{"compound": "orthorhombic LuSI", "space_group": "Pmmn", "method": "r2SCAN+D4", "static relative permittivity": 8.7}
{"compound": "monoclinic Ca2HoTaO6", "space_group": "P2_1/c", "measured": "CaHo0.5Ta0.5O3 (alloy): static permittivity 28 (ceramic, microwave frequency)", "method": "DFT (r2SCAN)", "static relative permittivity": 31.0}
{"compound": "rhombohedral YScO3", "space_group": "R-3", "measured": "YScO3 (amorphous): static permittivity 17 (film)", "method": "DFT (PBEsol)", "static relative permittivity": 18.2}
{"compound": "rhombohedral Al4C3", "space_group": "R-3m", "method": "DFT (PBEsol)", "static relative permittivity": 17.2}
{"compound": "zinc blende BeS", "method": "DFT (PBE)", "static relative permittivity": 7.3}
{"compound": "monoclinic Tl2HfSe3", "space_group": "C2/m", "method": "r2SCAN+rVV10", "static relative permittivity": 29.4}
{"compound": "cubic Ba2LuNbO6", "space_group": "Fm-3m", "method": "DFT (PBE)", "remark": "doubtful", "static relative permittivity": 47.8}
{"compound": "MgO", "space_group": "Fm-3m", "measured": "static permittivity 9.8 (at 10 GHz)", "method": "DFT (LDA)", "static relative permittivity": 9.7}
{"compound": "monoclinic TiCl4", "space_group": "P2/c", "system": "in the ZrCl4 lattice", "method": "PBE+D3(BJ)", "static relative permittivity": 6.7}
{"compound": "tetragonal CdMg2S3", "space_group": "I-4m2", "method": "DFT (PBEsol)", "static relative permittivity": 7.5}
{"compound": "tetragonal CuGaCl4", "space_group": "P-42c", "method": "DFT (r2SCAN)", "static relative permittivity": 5.0}
{"compound": "monoclinic In2NbSbO8", "space_group": "Cm", "method": "DFT (r2SCAN)", "static relative permittivity": 26.6}
{"compound": "orthorhombic La2O(IO3)(IO4)", "space_group": "Pca2_1", "method": "r2SCAN+D4", "static relative permittivity": 15.1}
{"compound": "InAl2P3", "space_group": "P3m1", "method": "DFT (PBEsol)", "static relative permittivity": 11.4}
{"compound": "rhombohedral InGa2Al2N5", "space_group": "R3m", "method": "DFT (PBEsol)", "remark": "doubtful", "static relative permittivity": 10.5}
{"compound": "cubic perovskite CsHgF3", "space_group": "Pm-3m", "system": "biaxial ε_∥ = -1.2%, (001) plane", "method": "DFT (PBEsol)", "static relative permittivity": 15.3}